According to r2SCAN meta-GGA, CaScO(BO3) in Pnma has a calcium electric field gradient (Vzz) of -2.53 ×10²¹ V/m², an EFG asymmetry parameter η at the Ca site of 0.27, an absolute value of the nuclear quadrupole coupling constant of calcium of 2.50 MHz, a highest ν_NQR(Ca) of 0.531 MHz, a scandium electric field gradient (Vzz) of 4.95 ×10²¹ V/m² and an EFG asymmetry parameter η at the Sc site of 0.10.